First-principles data

Within SevenNet-0 (machine-learned potential), SrPdO<sub>3</sub> in P6<sub>3</sub>22 is found to have a lowest optical phonon frequency at Γ (imaginary shown as negative) of 36.19 cm⁻¹.